First-principles data

- Sn₂PbTeO₄Br₂ in Amm2: MACE-MPA-0 (machine-learned potential) conventional cell volume (20 atoms) 410.9 Å³
- V₆SnSi in Pm3̄: HSE conventional cell volume (8 atoms) 109.9 Å³, volume per atom 13.73 Å³
- In3Sn2GeSb3 in R3: vdW-DF3-opt1 conventional cell volume (hexagonal axes) 746.7 Å³, number of atoms in the cell 27
- La₃AgAu in Cmcm: r²SCAN conventional cell volume 582.4 Å³, number of formula units Z 4
- GdN in Fm-3m: GGA-PBE conventional cell volume 123.9 Å³, number of formula units Z 4
- WMoSi₄ in P1̄: GGA-PBE conventional cell volume 81.79 Å³, number of formula units Z 1
- Y₅Zr₃N₈ in R3̄m: r²SCAN conventional cell volume (hexagonal axes, 48 atoms) 647.0 Å³
- Hf3Si2 in P4/mbm: HSE conventional cell volume (Z = 2) 180.6 Å³